- AlCaIr2Ti (I-4m2, no. 119): DFT-r2SCAN reflectance at a wavelength of 450 nm 52 %, reflectance at a wavelength of 550 nm 46 %, reflectance at a wavelength of 633 nm 50 %, reflectance at a wavelength of 650 nm 50 %
- Sc3Cu2Ag (P4/mmm): DFT-r2SCAN bulk modulus B 93 GPa
- NiAs-type iron mononitride: DFT-r2SCAN magnetic moment 0.00 Bohr magnetons per atom
- Bi2TeS2 (R3m), S vacancy, site 3a at 0 0 0.83, in the growth that favours it most: r2SCAN+rVV10 with HSE06 band edges (remark: further charges may be stable) formation energy E_f of the defect with charge +2 for a Fermi level at the top of the valence band -0.83 eV, formation energy E_f of the defect with charge +1 for a Fermi level at the top of the valence band 0.31 eV, formation energy E_f of the defect with charge 0 for a Fermi level at the top of the valence band 1.08 eV
- BaGeO6Te (P-6c2, no. 188), F_O center: r2SCAN with HSE06 band edges emission FWHM at 300 K for hole capture in charge state 0 0.80 eV
- C6MoSi4W (P3m1, no. 156): DFT-PBEsol lowest q = 0 optical phonon frequency ν_opt (minus sign if imaginary) 61.44 cm^-1
- Cd2NpO6Pb (R3, no. 146): r2SCAN+U Pb 6s PDOS per atom integrated over occupied states 1.8, occupied Pb 6s band centre relative to the VBM -5.44 eV, Pb 6p PDOS per atom integrated over occupied states 0.9, occupied Pb 6p band centre relative to the VBM -3.45 eV, Cd 4d PDOS per atom integrated over occupied states 9.9, occupied Cd 4d band centre relative to the VBM -7.09 eV
- Al2Se6Zn3 (R3, no. 146): DFT-r2SCAN position of the strongest Raman peak 124 cm^-1, percent of the area under the Raman spectrum due to the strongest band 44, differential Raman cross section per unit volume of the strongest line 540 ×10⁻⁹ per cm per sr, total Raman scattering efficiency S 1200 ×10⁻⁹ per cm per sr, mean ε∞ 5.79
- SiO2(001) (P4_12_12)/K2S3(010) junction: r2SCAN+rVV10 work of separation W_sep 0.66 J m-2, shortest film–substrate distance 2.15 Å, interface dipole potential step ΔV 0.19 eV
- CdSbTl (Pnma, no. 62): r2SCAN+rVV10 lightness (L*) 82, a* -1, CIE 1976 b* coordinate -2, CIELAB chroma C* 2
- Nb2Ni2Au (P4/mbm): DFT-r2SCAN C_abs/V of a small sphere in water (400–700 nm) 9.6 μm²/μm³, C_abs/V of a small sphere in water (700–1350 nm) 4.2 μm²/μm³
- BeCd2S3 (Cmc2_1, no. 36): DFT-PBEsol ΔHf -0.78 eV atom⁻¹
- K3ScCr2Se6 (C2/m): DFT-r2SCAN atomic volume 24.4 Å^3/atom
- Cd2MgSSe2 (Cmc2_1, no. 36): strained cells' stresses (r2SCAN+rVV10) longitudinal elastic constant cl (input to AMSET) 77 GPa
- C2NbTa (P4/mmm, no. 123): DFT-r2SCAN density ρ 11.06 g/cm³, formation energy ΔEcp relative to the most competing phases 23 meV/atom, atomization energy per atom 8.07 eV atom⁻¹, density of states at the Fermi energy 0.33 per eV per atom
- Al4FeNiY2 (Amm2, no. 38): DFT-r2SCAN average Bader charge of Y 1.58 e, average Bader charge of Fe -2.70 e, average Bader charge of Ni -3.03 e, average Bader charge of Al 0.64 e
- Ge2N2Sr3 (P2_1/m, no. 11): DFT-r2SCAN lightness (L*) 63, a* -6, CIE 1976 b* coordinate -1, CIELAB chroma C* 6
- Rb3S6TiU2 (C2/m, no. 12): r2SCAN+rVV10 atomic volume 26.1 Å^3/atom
- C12H12FeO6 (P2_1/c, no. 14): r2SCAN+rVV10 me* along [10−1] 0.38 mₑ, electron effective mass me* along the b direction 2.1 mₑ, electron effective mass at 28° from the normal to the ab plane 10 mₑ
- BaIn2Pd4Sn (R-3m, no. 166): DFT-r2SCAN PDOS(EF) of barium 5d orbitals per eV per atom of Ba 0.67, PDOS(EF) of palladium 4d orbitals per eV per atom of Pd 0.25, PDOS(EF) of indium 5s orbitals per eV per atom of In 0.098, PDOS(EF) of indium 5p orbitals per eV per atom of In 0.53, PDOS(EF) of tin 5s orbitals per eV per atom of Sn 0.12, PDOS(EF) of tin 5p orbitals per eV per atom of Sn 0.43
- C12H14N2O3S (P-1, no. 2): r2SCAN+rVV10 atomic volume 9.1 Å^3/atom
- Hf2Ga3 on an InGaP2(001) substrate: DFT-r2SCAN specific interfacial energy 0.38 J m-2
- C6H2CdN2O4 (P21/c): DFT-HSE06 calculated bandgap 3.62 eV
- B4La2Ni5 (C2/m, no. 12): DFT-r2SCAN (remark: metallic, and in good metals electrons carry most of the heat) bulk modulus divided by modulus of rigidity 2.13, longitudinal acoustic velocity 5.70 km s⁻¹, shear sound velocity 3.07 km s⁻¹, mean acoustic wave velocity 3.42 km s⁻¹, Debye temperature (ΘD) 437 K, minimum lattice contribution to the thermal conductivity 1.2 W m⁻¹ K⁻¹